Computed values

F4 Te1 (space group P2_12_12_1, orthorhombic) by PBE+D3(BJ) → unit cell volume (Z = 4) 321.1 Å³
S3 Se2 Sn3 Te1 (space group R3, rhombohedral) by r2SCAN+D3(BJ) → cell volume V (hexagonal axes, 27 atoms) 695.2 Å³
Cd5 Pt1 (space group P-62m, hexagonal) by r2SCAN meta-GGA → unit cell volume (6 atoms) 115.7 Å³
Gd4 S12 Si3 (space group P2_1/c, monoclinic) by r2SCAN meta-GGA → conventional cell volume 1788 Å³, number of formula units Z 4, volume per atom 23.52 Å³
O7 P4 Se1 (space group P-1, triclinic) by rev-vdW-DF2 → unit cell volume (24 atoms) 375.6 Å³, volume per atom 15.65 Å³
V4CP2 (space group P-62m) by r2SCAN meta-GGA → cell volume V 245.7 Å³, number of atoms in the cell 21
Au2AgZn (space group P4/mmm) by r2SCAN+SOC → cell volume V (4 atoms) 65.61 Å³
Fe3GeO4 (space group I-42m) by r2SCAN+rVV10 (remark: not the ground state) → cell volume V (Z = 2) 202.6 Å³, volume per atom 12.66 Å³
Bi3 Pd1 Zr2 (space group P-4m2, tetragonal) by PET-MAD-S 1.6 (machine-learned potential) → unit cell volume 145.8 Å³, number of formula units Z 1
Al4 Ga1 P4 Sb1 (space group Cm, monoclinic) by DFT (PBE) → unit cell volume (20 atoms) 449.4 Å³
Nb1 Si2 Ti1 (space group Immm, orthorhombic) by DFT (PBE) → volume of the conventional unit cell (8 atoms) 122.8 Å³
wurtzite GaP by PBE+D2 → unit cell volume 79.45 Å³, number of atoms in the cell 4